We ran MACE-MPA-0+D3(BJ) (machine-learned potential) on a 2D sheet of Nb2Sn3S6Se4 in Cm (1-layer-thick film) and found that its energy of cleavage is 0.44 J/m².
We ran rVV10 on a 2D sheet of Ta2MoS5Se in Cm (2-layer slab) and found that its energy of cleavage is 0.50 J/m².
We ran r2SCAN+rVV10 on a 2D sheet of CaMgP2Se6 in R3 (4-layer slab) and found that its energy of cleavage is 0.25 J/m².
When a 2D sheet of Co3NiO8 in R-3m (1-layer-thick film) is calculated with rVV10, the energy of cleavage is 0.43 J/m².
When a 2D sheet of MgMn2O8 in P-3m1 (1-layer-thick film) is calculated with PET-OMat-S+D3(BJ) (machine-learned potential), the energy of cleavage is 0.19 J/m².
We ran HSE06+D3 on a 2D sheet of Te2As2S in R-3m (2-layer slab) and found that its energy of cleavage is 0.27 J/m².
When a sheet of WMoS2Te2 in P2/m (1 layer) is calculated with PET-OMAD-S+D3(BJ) (machine-learned potential), the energy of cleavage is 0.95 J/m².
When a 2D sheet of Sn3S3Se2Te in Cm (1-layer-thick film) is calculated with HSE06+D3, the energy of cleavage is 0.22 J/m².
When a 2D sheet of CrGaSe3 in P2_1/m (1-layer-thick film) is calculated with rVV10, the energy of cleavage is 0.33 J/m².
We ran r2SCAN+D3(BJ) on a 2D sheet of Hf3S2Se3Te in Cm (2-layer slab) and found that its energy of cleavage is 0.33 J/m².
When a sheet of AuAsTe in Pca21 (2 layers) is calculated with rVV10, the energy of cleavage is 0.50 J/m².
When a 2D sheet of ordered PtSe1.5Te0.5 in P2/m (2-layer slab) is calculated with rVV10, the energy of cleavage is 0.63 J/m².